First-principles data

Compound, Symmetry, System, Functional, Remark, Result
EuRh3B2, P6/mmm, -, DFT (r2SCAN), -, number of 5d electrons per europium atom in filled states 1.7; barycentre of the filled part of the Eu 5d band referenced to the Fermi energy -3.35 eV; number of 4f electrons per europium atom in filled states 6.8; barycentre of the filled part of the Eu 4f band referenced to the Fermi energy -0.44 eV; number of 4d electrons per rhodium atom in filled states 8.2; barycentre of the filled part of the Rh 4d band referenced to the Fermi energy -3.37 eV
cubic Li2MgSi, No. 215, -, DFT (r2SCAN), -, static relative permittivity 26.8
rhombohedral InAl5N4As2, No. 146, -, vdW-DF3-opt2, -, directional harmonic mean hole mass ⟨1/mh*⟩⁻¹ 0.616 m_e
γ-indium monoselenide, No. 160, "selenium-site phosphorus, under growth conditions most conducive to the defect, on the 3a site at (0, 0, 0.28)", r2SCAN+rVV10 with HSE06 band edges, -, defect formation energy at the valence band maximum (q = 0) 1.47 eV; defect formation energy at the valence band maximum (q = -1) 1.52 eV
orthorhombic Ca2MgBiSb, No. 36, free holes, r2SCAN + spin-orbit coupling, "The undoped crystal's own electrons and holes change the coefficient by 10 μV/K or more up to 10¹⁹ per cm³ at 600 K and up to 10¹⁹ at 900 K, and the second set's often at heavier doping and lower temperature too. Those values hang on the gap, and on giving electrons and holes the same relaxation time. r2SCAN usually makes a gap too narrow. HSE06 gives these bands a gap of 0.35 eV", peak thermoelectric power factor per relaxation time at 300 K for a thermopower magnitude of 100 μV/K or more 2.0 ×10¹⁰ W/(m K² s); peak thermoelectric power factor per relaxation time at 600 K for a thermopower magnitude of 100 μV/K or more 7.2 ×10¹⁰ W/(m K² s)
YScMgAl, F-43m, -, DFT (r2SCAN), -, real dielectric function ε1(633 nm) -2.5; dielectric loss factor ε″ at 633 nm wavelength 24
rhombohedral CaIrZnGe, No. 160, -, DFT (r2SCAN), -, elastic shear modulus 34.7 GPa; Young's modulus of elasticity 91.2 GPa; lateral contraction ratio ν 0.31; calculated density 7.62 g/cm^3; bulk modulus 73.9 GPa; universal elastic anisotropy (AU) 0.72
cubic La3Au3Sb4, No. 220, free holes, HSE06 + spin-orbit coupling, -, thermopower at 600 K for a doping level of 1e+18 cm⁻³ 652 μV K⁻¹; thermopower at 600 K for a doping level of 1e+19 cm⁻³ 467 μV K⁻¹; thermopower at 600 K for a doping level of 1e+20 cm⁻³ 273 μV K⁻¹; thermopower at 600 K for a doping level of 1e+21 cm⁻³ 105 μV K⁻¹
Zn(IO3)2, P21, -, DFT (r2SCAN), -, EFG Vzz (Zn) 1.92 ×10²¹ V/m²; Zn quadrupolar asymmetry parameter ηQ 0.75; Zn quadrupolar coupling magnitude 5.66 MHz; maximum zinc nuclear quadrupole resonance (NQR) frequency 1.56 MHz
monoclinic GdYRu2Si4, No. 6, -, DFT (r2SCAN), -, EFG Vzz (Gd) 2.68 ×10²¹ V/m²; Gd quadrupolar asymmetry parameter ηQ 0.16; Gd quadrupolar coupling magnitude 82.2 MHz; maximum gadolinium nuclear quadrupole resonance (NQR) frequency 41.3 MHz; EFG Vzz (Y) 1.47 ×10²¹ V/m²; Y quadrupolar asymmetry parameter ηQ 0.68
cubic CaMo2O4, No. 227, -, DFT (r2SCAN), -, average molybdenum spin moment with its induced spin polarisation included 2.74 Bohr magnetons
monoclinic Y2TeSeF2, No. 12, (010) in-plane biaxial strain of -0.5%, DD-RSH-CAM, -, theoretical E_gap 1.97 eV